| crystal | space group | theory | remark | result |
|---|---|---|---|---|
| GeTeF6 | R-3, No. 148 | GGA-PBEsol | - | unit cell volume (hexagonal axes, Z = 3) 472.2 Å³; volume per atom 19.68 Å³ |
| ordered Si0.5Ge0.5S | Cm, No. 8 | r²SCAN+D3(BJ) | - | unit cell volume (8 atoms) 183.6 Å³; volume per atom 22.95 Å³ |
| SrWN3 | P21/c, No. 14 | HSE | - | unit cell volume (20 atoms) 295.6 Å³ |
| W5Mo | Cmmm | GGA-PBE | - | unit cell volume (Z = 2) 192.6 Å³; volume per atom 16.05 Å³ |
| Ba3Sn2 | P4/mbm, No. 127 | r²SCAN+rVV10 | - | unit cell volume 422.5 Å³; number of formula units Z 2 |
| AgReO2F4 | P-421m, No. 113 | r²SCAN+rVV10 | - | unit cell volume 232.8 Å³; number of atoms in the cell 16; volume per atom 14.55 Å³ |
| BiInO3 | Pna21 | r²SCAN | - | unit cell volume 283.6 Å³; number of formula units Z 4 |
| Mn2F3I | Cm, No. 8 | r²SCAN+D3(BJ) | not the ground state | unit cell volume 258.5 Å³; number of atoms in the cell 12 |
| K2NbVS4 | P-6m2, No. 187 | LDA | - | unit cell volume (Z = 1) 144.9 Å³; volume per atom 18.11 Å³ |
| YMnSi | P4/nmm, No. 129 | GGA-PBEsol | - | unit cell volume 106.3 Å³; number of formula units Z 2 |
| Ruddlesden–Popper Sr3Ti2O7 | I4/mmm, No. 139 | r²SCAN | - | unit cell volume (Z = 2) 311.4 Å³ |
| MoAl | Pmma, No. 51 | PET-OMAD-S (machine-learned potential) | - | unit cell volume 59.66 Å³; number of atoms in the cell 4; volume per atom 14.91 Å³ |
| Co2AgCuAl6 | P3m1, No. 156 | MACE-MPA-0 (machine-learned potential) | - | unit cell volume 149.5 Å³; number of formula units Z 1; volume per atom 14.95 Å³ |
| Ta5W | Cmmm, No. 65 | r²SCAN | - | unit cell volume 211.7 Å³; number of formula units Z 2; volume per atom 17.64 Å³ |
| monoclinic WO3 | P21/c | r²SCAN | - | unit cell volume (32 atoms) 435.4 Å³ |
| Rb2TaNbO6 | Imm2, No. 44 | GGA-PBEsol | - | unit cell volume 265.1 Å³; number of formula units Z 2 |
| LuScAs2O8 | I-4m2 | MACE-MPA-0 (machine-learned potential) | - | unit cell volume (24 atoms) 301.0 Å³ |
| CuInTe2 | I-42d | HISS | - | unit cell volume (16 atoms) 482.9 Å³ |
| Hf3Zr2C2N3 | Cm | GGA-PBE | - | unit cell volume 244.5 Å³; number of atoms in the cell 20 |
| VRu3 | P63/mmc, No. 194 | vdW-DF-C09 | - | unit cell volume 106.8 Å³; number of atoms in the cell 8 |
| Zr5S9Cl2 | C2/m | r²SCAN+rVV10 | - | unit cell volume (Z = 2) 765.1 Å³ |
| RuIr2Zn9 | P63/mmc, No. 194 | r²SCAN | - | unit cell volume (24 atoms) 324.7 Å³; volume per atom 13.53 Å³ |
| NiCuHg4 | P4/mmm, No. 123 | r²SCAN | - | unit cell volume (6 atoms) 119.4 Å³ |
| Mg3GeS2Se2 | Cmmm, No. 65 | GGA-PBEsol | - | unit cell volume 310.4 Å³; number of formula units Z 2; volume per atom 19.40 Å³ |